Simulation summary

[r²SCAN] TiVMo14 (Cmmm): energy above hull = 11 meV/atom, cohesive energy = 5.58 eV/atom, states at Fermi level = 0.51 per eV per atom, unenhanced Sommerfeld coefficient = 19.2 mJ/(mol K²), density = 9.67 g/cm³
[r²SCAN] ZrTi2Fe9 (R-3m): energy above hull = 25 meV/atom, cohesive energy = 4.89 eV/atom, states at Fermi level = 0.37 per eV per atom, unenhanced Sommerfeld coefficient = 10.6 mJ/(mol K²), density = 7.08 g/cm³
[GGA-PBEsol] CdHgSe2 (I-42d): lowest optical phonon at the zone centre (negative if imaginary) = 24.44 cm⁻¹, mean Grüneisen parameter at 300 K = 0.295, heat capacity at constant pressure at 300 K = 96.76 J/(mol K), entropy at 298.15 K = 186.76 J/(mol K)
[r²SCAN] SiO2 (C2221): density at 300 K = 2.22 g/cm³, static bulk modulus = 19 GPa, bulk modulus at 0 K = 19 GPa, bulk modulus at 300 K = 19 GPa, heat capacity at constant pressure at 300 K = 44.4 J/(mol K), specific heat at 300 K = 0.741 J/(g K) [measured: density = 2.26 g/cm³ (α-tridymite, natural mineral); SiO2 (amorphous): bulk modulus = 36 GPa (adiabatic); SiO2 (α-quartz, P3121): heat capacity = 44.7 J/(mol K) (293 K)]
[r²SCAN] LaPtAu (Imm2): energy above hull = 47 meV/atom, cohesive energy = 5.34 eV/atom, states at Fermi level = 0.53 per eV per atom, unenhanced Sommerfeld coefficient = 3.78 mJ/(mol K²), density = 12.58 g/cm³, formation energy with spin-orbit coupling = -0.972 eV/atom
[r2SCAN, harmonic] HfCuAsSe (P3m1), element: Cu: ratio of the lowest phonon gap's upper edge to its lower (1 if there is no gap) by r2SCAN = 1.07, zero-point energy by r2SCAN = 28.4 meV per atom, vibrational entropy at 298 K by r2SCAN = 143.2 J/(mol K), mean frequency of Cu's vibrations by r2SCAN = 151 cm⁻¹, mean force constant of Cu by r2SCAN = 99 N/m, root-mean-square displacement of Cu along one axis at 0 K by r2SCAN = 0.0457 Å
[r²SCAN] CaAu12In6 (R-3): energy above hull = 58 meV/atom, cohesive energy = 3.29 eV/atom, states at Fermi level = 0.31 per eV per atom, unenhanced Sommerfeld coefficient = 14.1 mJ/(mol K²), density = 13.22 g/cm³, formation energy with spin-orbit coupling = -0.261 eV/atom
[r2SCAN, harmonic, at constant volume] Fe3Si4B (I4/mcm): harmonic heat capacity at 298 K by r2SCAN = 164.8 J/(mol K)